* LaCo₁₃ in Fm-3c: a learned potential, quasi-harmonic to first order, at constant pressure, without any electrons' part, on a structure that the potential relaxed and DFT didn't constant-pressure heat capacity at 300 K from a machine-learning potential 332 J/(mol K)
* amorphous Co₈₁Ta₁₉: DFT-r2SCAN (remark: a learned potential made the glass) vibrational entropy at 300 K 3.86 k_B per atom, zero-point energy 33.5 meV per atom
* amorphous Si₀.₆₅N₀.₃₅ (ρ = 2.564 g/cm³): r2SCAN+rVV10 (remark: a learned potential made the glass) vibrational entropy at 300 K 1.72 k_B per atom, zero-point energy 87.6 meV per atom
* (0001)-oriented Ti₆Al₂O surface in P-3m1, 9.3 Å film: PBEsol+DMFT Sommerfeld coefficient γ 57.906 mJ/(mol K²)
* CoAl3 in P42/mnm: DFT-r2SCAN hull distance 34 meV per atom, E_coh per atom 4.21 eV/atom, total density of states (TDOS) at EF 0.21 per eV per atom, Sommerfeld constant without mass enhancement 1.92 mJ/(mol K²), calculated density 3.88 g/cm³
* RhVO₄ in Cmcm: DFT-r2SCAN CV at 50 K 10.2 J/(mol K), CV at 100 K 36.6 J/(mol K), CV at 200 K 80.4 J/(mol K), CV at 298 K 105.6 J/(mol K), CV at 600 K 134.4 J/(mol K), CV at 1000 K 144.0 J/(mol K)
* ordered HgGa₂Ge₀.₅Si₀.₅P₄ in Pm: r2SCAN, harmonic, at constant volume harmonic heat capacity at 298 K by r2SCAN 174.4 J/(mol K)
* Sc₈IrGa₂ in C2/m: DFT-r2SCAN hull distance 64 meV per atom, E_coh per atom 4.59 eV/atom, total density of states (TDOS) at EF 0.44 per eV per atom, Sommerfeld constant without mass enhancement 11.6 mJ/(mol K²), calculated density 4.95 g/cm³, SOC-corrected formation energy -0.498 eV/atom
* Ni₃Pt₂ in Fdd2: DFT-r2SCAN hull distance 98 meV per atom, E_coh per atom 5.08 eV/atom, total density of states (TDOS) at EF 1.16 per eV per atom, Sommerfeld constant without mass enhancement 13.65 mJ/(mol K²), calculated density 14.74 g/cm³, SOC-corrected formation energy -0.011 eV/atom
* PdGaSn₃ in C2/m: DFT-r2SCAN hull distance 158 meV per atom, E_coh per atom 3.45 eV/atom, total density of states (TDOS) at EF 0.31 per eV per atom, Sommerfeld constant without mass enhancement 3.65 mJ/(mol K²), calculated density 7.63 g/cm³, SOC-corrected formation energy -0.100 eV/atom
* HgSbAs in C2/m: r2SCAN+rVV10 hull distance 117 meV per atom, E_coh per atom 2.09 eV/atom, total density of states (TDOS) at EF 0.32 per eV per atom, Sommerfeld constant without mass enhancement 2.22 mJ/(mol K²), calculated density 8.20 g/cm³, SOC-corrected formation energy 0.113 eV/atom
* MgTaRu2 in P4/mmm: PBEsol+DMFT Sommerfeld coefficient γ 5.128 mJ/(mol K²)
* Mg2Pd4Zn3 in C2/m: DFT-r2SCAN hull distance 36 meV per atom, E_coh per atom 3.27 eV/atom, total density of states (TDOS) at EF 0.27 per eV per atom, Sommerfeld constant without mass enhancement 5.67 mJ/(mol K²), calculated density 8.40 g/cm³
* KCd(CO₃)F in P-6c2: DFT-r2SCAN vib. entropy (50 K) 23.1 J/(mol K), vib. entropy (100 K) 65.8 J/(mol K), vib. entropy (200 K) 133.0 J/(mol K), vib. entropy (298 K) 180.6 J/(mol K), vib. entropy (600 K) 279.3 J/(mol K), vib. entropy (1000 K) 360.5 J/(mol K)
* FeAlSi2 in Cmcm: DFT-r2SCAN hull distance 66 meV per atom, E_coh per atom 4.56 eV/atom, total density of states (TDOS) at EF 0.37 per eV per atom, Sommerfeld constant without mass enhancement 3.44 mJ/(mol K²), calculated density 4.50 g/cm³
* Ba₂Pd₃InSb₄ in P-4m2: r2SCAN+rVV10 hull distance 48 meV per atom, E_coh per atom 3.96 eV/atom, total density of states (TDOS) at EF 0.38 per eV per atom, Sommerfeld constant without mass enhancement 8.9 mJ/(mol K²), calculated density 7.81 g/cm³, SOC-corrected formation energy -0.799 eV/atom